tetragonal Co4Ni15Pt [P4/mmm, no. 123] by r²SCAN -> calculated energy gap including spin-orbit interaction 0.00 eV
Eu2MgTaO6 [P21/c] by HSE -> calculated band gap in one spin channel 6.04 eV
Ti4VCo5 [P4/mmm] by r²SCAN -> avg. Bader vol. (Ti) 9.8 Å³, avg. Bader vol. (V) 10.7 Å³, avg. Bader vol. (Co) 16.2 Å³
orthorhombic AlCa3N3 [Cmce, no. 64], at 600 K by r²SCAN -> median mean free path of heat-carrying phonons 11 nm, median phonon group velocity (heat-carrying modes) 3.7 km s⁻¹, κ-weighted median phonon relaxation time 2.5 ps
CaAl2ZrO6 [R3] by r²SCAN -> frequency of the lowest Γ-point optical mode (negative values denote imaginary frequencies) 175.0 1/cm, mean electronic dielectric constant ε∞ 3.855, direction-averaged n(0) 1.963, linear birefringence (e-ray index minus o-ray index) -0.065
D022 niobium trialuminide [I4/mmm, no. 139], neutral antisite Nb on the Al sublattice (site 2 of 2), 36-atom cell, Nb-rich by optB86b-vdW (remark: doubtful: it includes the strain energy of another functional's geometry) -> formation energy 1.5 eV
tetragonal N3Sc2Ti(001) surface [I4/mmm, no. 139] by r²SCAN -> work function 2.0 eV
tetragonal Co3IrMoNi3 [P-4m2, no. 115] by r²SCAN (remark: doubtful) -> G_Hill 90.00 GPa, VRH Young's modulus 238.1 GPa, second-order elastic constant C11 291.2 GPa, second-order elastic constant C12 166.7 GPa, second-order elastic constant C13 200.8 GPa, second-order elastic constant C33 306.2 GPa
rhombohedral Ga3Ho [R-3m, no. 166] by r²SCAN -> optical dielectric constant (real part, 633 nm) -17, imaginary part of the dielectric constant at a wavelength of 633 nm 36
monoclinic B4Cs2O9Si [C2, no. 5] by r²SCAN -> enthalpy of formation -2.7 eV/atom
monoclinic F3OPd2 [Pm, no. 6] by PBEsol+U -> frequency of the most intense IR-active phonon 485 1/cm, highest infrared intensity among the vibrational modes 732 km/mol, summed IR intensity ΣI_IR 1821 km/mol, highest infrared-active longitudinal optical mode frequency 622 1/cm
hexagonal GaNiS7Y3 [P63, no. 173] by r²SCAN -> V/N 20 Å³/atom